Simulation summary

DFT-r2SCAN gives Cs₃AuI₂ (space group I4/mmm, no. 139) a unit cell volume of 670.9 Å³ and a number of formula units Z of 2. SevenNet-0 (machine-learned potential) gives BaSrTa₂N₂Se₄ (space group I4mm, no. 107) a unit cell volume of 469.7 Å³ and a number of formula units Z of 2. DFT-r2SCAN gives Zr₄C₂BiSb (space group P-6m2, no. 187) a unit cell volume (Z = 1) of 147.4 Å³. DFT-PBE gives rock salt lead telluride (space group Fm-3m, no. 225) a unit-cell volume of 281.4 Å³ and a number of formula units Z of 4. r2SCAN+D4 gives Li₂ZnO₂ (space group P-4m2, no. 115) a cell volume V of 46.65 Å³ and a number of atoms in the cell of 5. DFT-PBEsol gives Ti₃PdPt₂Si₃ (space group P3m1, no. 156) a unit-cell volume (Z = 1) of 152.1 Å³ and a volume per atom of 16.90 Å³. DFT-PBEsol gives Sc₂TaVO₈ (space group I-4, no. 82) a cell volume V (Z = 2) of 253.0 Å³ and a volume per atom of 10.54 Å³. SevenNet-l3i5 (machine-learned potential) predicts that C₇Si₃ (space group R3m, no. 160) has a cell volume V (hexagonal axes) of 264.1 Å³ and a number of formula units Z of 3. DFT-PBE predicts that LiPSe₂ (space group Cc, no. 9) has a unit cell volume of 352.4 Å³ and a number of formula units Z of 4. PET-OMAD-S (machine-learned potential) gives CdS (space group R3m) a volume of the conventional unit cell (hexagonal axes) of 445.5 Å³ and a number of formula units Z of 9. DFT-PBEsol predicts that Y₃Ru₂Zn (space group P4/mmm, no. 123) has a unit cell volume of 119.8 Å³ and a number of formula units Z of 1. DFT-r2SCAN gives Hf₄CoRu₃ (space group Pmmm, no. 47) a volume of the conventional unit cell (8 atoms) of 133.2 Å³.